## LaH2I in P-3m1, #164
r²SCAN+rVV10 results
monolayer EA: 3.77 eV
layer thickness between outermost atomic planes: 7.91 Å
single-layer strain on separation from the parent crystal: 0.0 %
interlayer d-spacing of the bulk: 11.39 Å
shortest interlayer contact: 4.21 Å

## HfSe2S in P2_1/m, #11
r²SCAN+rVV10 results
monolayer EA: 5.02 eV
layer thickness between outermost atomic planes: 6.02 Å
interlayer d-spacing of the bulk: 9.25 Å
shortest interlayer contact: 3.90 Å